Calculated properties

Formula; Space group; Theory; Wire-grid polarizer extinction ratio at 193 nm [dB]; WGP transmission T (λ = 193 nm) [%]
Ca5Sn2; Cccm; Meep, on r2SCAN; 6.2; 21